Computed values

| formula | symmetry | case | functional | result |
|---|---|---|---|---|
| HgCdS2 | No. 122 | biaxial ε_∥ = +1.5%, (100) plane | Stillinger-Weber (force field) | strain-induced change in total energy 3.417 meV atom⁻¹; mean biaxial stress (tension positive) 1.440 GPa |
| Pt6RhMo | No. 12 | - | r2SCAN | worst-axis ρ_0λ 15.5 ×10⁻¹⁶ Ω m² |